Simulation summary

Ta3W2Mo2P7 (P3m1), Mn-for-W substitution (site 1 of 2), 1/6 substitution | r²SCAN | near-Fermi-level density of states (DOS, window half-width ≈ 0.4 eV) 0.352 states/eV per atom
Pt2SO (Fmmm) | rSCAN | near-Fermi-level density of states (DOS, window half-width ≈ 0.4 eV) 0.152 states/eV per atom
La2Zn3AlGe4 (P-4m2) | GGA-PBEsol (remark: doubtful) | near-Fermi-level density of states (DOS, window half-width ≈ 0.4 eV) 0.369 states/eV per atom
CaPdAs2 (P2_1/m), Ge-for-As substitution (4-fold site), 1/16 substitution | GGA-PBEsol | near-Fermi-level density of states (DOS, window half-width ≈ 0.4 eV) 0.348 states/eV per atom
Mg3Zn2Sn (P4/mmm) | optB88-vdW (remark: doubtful) | near-Fermi-level density of states (DOS, window half-width ≈ 0.4 eV) 0.339 states/eV per atom
RhCoZnAl (F-43m), neutral Zn vacancy, calculated in a cell of 32 atoms | r²SCAN | near-Fermi-level density of states (DOS, window half-width ≈ 0.4 eV) 0.642 states/eV per atom
MnGe2 (I4/mcm) | GGA-PBEsol | near-Fermi-level density of states (DOS, window half-width ≈ 0.4 eV) 0.674 states/eV per atom | DOS spin polarization near E_F 7.44 % | maximum site-projected spin moment 1.525 μ_B
NbRu5CoAl5 (I-4m2), at p = 6 GPa | HSE12s | near-Fermi-level density of states (DOS, window half-width ≈ 0.4 eV) 0.311 states/eV per atom
Sc4CSe3 (Cmmm) | LDA | near-Fermi-level density of states (DOS, window half-width ≈ 0.4 eV) 0.353 states/eV per atom
TaNbRu4Rh2 (Pmm2), Au-for-Ru substitution (site 4 of 4), 1/16 substitution | N12 | near-Fermi-level density of states (DOS, window half-width ≈ 0.4 eV) 0.920 states/eV per atom
Cu6ZnGa (P-6m2) | r²SCAN | near-Fermi-level density of states (DOS, window half-width ≈ 0.4 eV) 0.281 states/eV per atom
Co4Al (C2/m) | r²SCAN | near-Fermi-level density of states (DOS, window half-width ≈ 0.4 eV) 0.611 states/eV per atom | DOS spin polarization near E_F -50.12 % | maximum site-projected spin moment 1.992 μ_B